At the SevenNet-l3i5 (machine-learned potential) level, tetragonal Al1 Mn1 Ni6 (No. 123) shows a formation energy of -0.28 eV/atom.
According to LDA, S_O (site 1 of 4) in orthorhombic Mg1 O3 Si1 (No. 44) (1 out of 18) (remark: doubtful: it includes the strain energy of another functional's geometry) has a substitution energy of 5.93 eV.
According to GGA-PBEsol, tetragonal Co1 Rh2 Ta1 (No. 123) has a density of 13.80 g/cm³, a mean distance to the nearest neighbour of 2.662 Å, a lattice constant a of 3.784 Å, a lattice constant c of 3.745 Å and a mean distance from the Co site to its 12 nearest neighbours of 2.667 Å.
At the r²SCAN level, rhombohedral Fe1 Zn3 Zr2 (No. 166) shows a states at the Fermi level of 0.68 per eV per atom.
According to r²SCAN, triclinic Cu5 Pd4 Ti1 (No. 2) has a unscreened plasma energy of free electrons of 3.80 eV, a least unscreened plasma energy over polarisations of 2.97 eV, a plasmonic quality −ε1/ε2 at 633 nm of 0.14, a sunlight absorbed by an opaque piece of 35 %, a daylight through a 10 nm film of 14 % and a width of hyperbolic range of 0.00 eV.
At the r²SCAN level, the (010) facet of orthorhombic Cu2 S2 Se2 Si1 Zn1 (No. 42) (half a layer of Cu termination above Se, from the bulk band edges) shows a surface electron affinity of 4.21 eV.
According to r²SCAN, hexagonal Co1 W1 (No. 194) has a density of 15.59 g/cm³, an energy above competing phases of 137 meV/atom, a cohesive energy of 6.21 eV/atom and a states at Fermi level of 0.53 per eV per atom.
According to r2SCAN+U+rVV10, trigonal Cl8 Co4 Cs1 (No. 143) has a magnetisation of 0.18 T.
According to SevenNet-0 (machine-learned potential), HfGa2Al3 (P-4m2) has a lowest optical phonon at the zone centre (negative if imaginary) of 61.47 cm⁻¹.
At the r²SCAN level, trigonal Pt2 Sc3 Zn1 (No. 164) shows a unscreened plasma energy of free electrons of 4.12 eV, a least unscreened plasma energy over polarisations of 3.82 eV, a lowest plasmon of 12.81 eV, a plasmonic quality −ε1/ε2 at 633 nm of 0.63, a sunlight absorbed by an opaque piece of 40 % and a daylight through a 10 nm film of 56 %.
At the r²SCAN level, cubic Au1 Cu1 Mn1 Zn1 (No. 216) shows a formation energy of -0.15 eV/atom.
At the r²SCAN level, the (211) facet of tetragonal B1 Mo2 (No. 87) shows a surface energy of 3.05 J/m2.
At the r²SCAN level, the (111̄) facet of wolframite InNbO₄ shows a surface energy of 0.99 J/m2.
According to r2SCAN+rVV10, orthorhombic C₂H₈CdCl₂N₄S₂ (No. 31) has a gap slope with pressure of -40.7 meV/GPa, a calculated gap slope with log volume of 0.69 eV, a calculated least direct gap slope with log volume of 0.12 eV and a hydrostatic bulk modulus of 16.9 GPa.
According to r2SCAN+rVV10, P63/mmc Mo2GaC(0001) on Pmc21 InGaN2(100) [wurtzite (11-20)] (remark: this method failed a lab check: work of separation) has a work of separation of 3.39 J/m².
At the r2SCAN+rVV10 level, monoclinic C₂₂H₂₈F₂O₉ (No. 5) shows an energy above hull of 217 meV/atom, a cohesive energy of 4.72 eV/atom and a density of 1.45 g/cm³.